First-principles data

With r²SCAN+rVV10, we obtain for Ca2LaSb2 (P-3m1) a DOS(E_F) (with SOC) of 0.68 per eV per atom.

With optB88-vdW, we obtain for SrCaY2Au4Zn4 (C2/m, monoclinic) a density of electronic states g(E) within roughly 0.4 eV on either side of the Fermi level of 0.621 states/eV per atom.

Calculations on Co6CuAg (Pmm2, orthorhombic) (at a pressure of 10 GPa) with r²SCAN+rVV10 yield a density of electronic states g(E) within roughly 0.2 eV on either side of the Fermi level of 0.655 states/eV per atom, a spin polarization near the Fermi level of -58.45 % and a maximum local spin moment of 2.002 μB.

With DFT-HSE06, we obtain for the Al_{Ge} defect in Ba2FeGe2O7 (P-421m, tetragonal) (1 of 8 replaced) a calculated widest gap in the density of states around E_F of 1.670 eV, a calculated highest occupied to lowest unoccupied eigenvalue gap of 0.131 eV, a net magnetic moment of the simulation cell (spin only) of 17 μB and a maximum local spin moment of 3.762 μB.

With r²SCAN+rVV10, we obtain for SrMn2Sb2 (P-3m1, trigonal) a zz component of the Sr electric-field-gradient tensor in its principal axis system of -0.76 ×10²¹ V/m², an EFG asymmetry parameter η at the Sr site of 0.00, a magnitude of the Sr quadrupole coupling constant of 5.58 MHz, a highest zero-field quadrupole resonance frequency of the Sr nuclei of 0.930 MHz, a zz component of the Mn electric-field-gradient tensor in its principal axis system of -1.08 ×10²¹ V/m² and an EFG asymmetry parameter η at the Mn site of 0.00.

Calculations on Nb4Cr (R-3m) with DFT-r2SCAN yield a lowest q = 0 optical phonon frequency ν_opt (minus sign if imaginary) of 164.0 cm^-1.

Calculations on silver gallium selenide (P-4m2, tetragonal) (for T = 300 K) with r²SCAN+rVV10 yield an upper cut-off frequency enclosing 50% of the integrated spectral thermal conductivity κ(ω) of 58 cm^-1 and an upper cut-off frequency enclosing 90% of the integrated spectral thermal conductivity κ(ω) of 133 cm^-1.

With DFT-r2SCAN, we obtain for CrNi2Zn (P4/mmm, tetragonal) a Cr 3d contribution to N(E_F) in states per eV per Cr atom of 0.90, a Ni 3d contribution to N(E_F) in states per eV per Ni atom of 0.80 and a Zn 3d contribution to N(E_F) in states per eV per Zn atom of 0.009.

With r²SCAN+rVV10 with HSE06 band edges, we obtain for Ba2TiO4(10-1) on top of cubic LaAlO3(110) a valence band offset of Ba2TiO4 with respect to LaAlO3 of -0.76 eV and a conduction band offset of Ba2TiO4 with respect to LaAlO3 of 0.14 eV.

With an independent-particle absorption spectrum (r²SCAN, shifted to HSE06's gap), we obtain for CuIn3Sb2Te2 (P-4m2, tetragonal) a calculated optical absorption edge minus bandgap of 0.04 eV, a Δn at 589 nm of 0.296 and an index of refraction at 589 nm of 3.65.

With HSE06 with spin–orbit coupling, we obtain for holes in the valence band of CaZnAs (C2/m, monoclinic) a peak τ-scaled power factor σS²/τ at 300 K under the constraint abs(S) ≥ 100 μV K⁻¹ of 5.3 ×10¹⁰ W/(m K² s) and a peak τ-scaled power factor σS²/τ at 600 K under the constraint abs(S) ≥ 100 μV K⁻¹ of 18 ×10¹⁰ W/(m K² s).

With r²SCAN with HSE06 band edges, we obtain for the O_{N} defect in LiBa2ReN4 (P21/m, monoclinic) (on the 2e position, fractional coordinates 0.37, 0.25, 0.03) (remark: further charges may be stable) a number of singly occupied orbitals in the +1 charge state of 0.00 and a number of singly occupied orbitals in the 0 charge state of 1.

With DFT-r2SCAN, we obtain for Rb2Ga2SiGe (P-6m2, hexagonal) (biaxial ε_∥ = +3%, (0001) plane) a lowest q = 0 optical phonon frequency ν_opt (minus sign if imaginary) of 43.74 cm^-1.

Calculations on Zr3Ti2Mn3 (P6/mmm, hexagonal) with DFT-r2SCAN yield a volume per atom of 18 Å³/atom.

Experiment gives Ag2CrO4 (Pnma) a band gap of 1.75 eV. Calculations on silver chromate (Fddd, orthorhombic) with DFT-HSE06 yield a calculated bandgap energy of 1.7 eV.

Calculations on Li2UO3 (C2/m, monoclinic) with SevenNet-0 (machine-learned potential) yield a volume per atom of 12 Å³/atom.